trigonal Ga4Se3S (P3m1, No. 156)
functional: r2SCAN+rVV10
unit cell volume: 189.9 Å³
number of formula units Z: 1

orthorhombic Sr3Sn2GeF18 (Immm, No. 71)
functional: DFT-PBEsol
unit cell volume: 967.3 Å³
number of formula units Z: 2